{"compound": "Ni3Ge2S2", "space_group": "R-3m", "method": "r²SCAN", "electronic density of states at the Fermi level N(EF) [per eV per atom]": 0.59}
{"compound": "CeSBr3", "space_group": "C2/m", "method": "r2SCAN+U", "electronic density of states at the Fermi level N(EF) [per eV per atom]": 0.83}
{"compound": "Cu2Pd4MnTe", "space_group": "R-3m", "method": "r²SCAN", "electronic density of states at the Fermi level N(EF) [per eV per atom]": 0.35}
{"compound": "CuTiHf4", "space_group": "P4/mmm", "method": "r²SCAN", "electronic density of states at the Fermi level N(EF) [per eV per atom]": 0.79}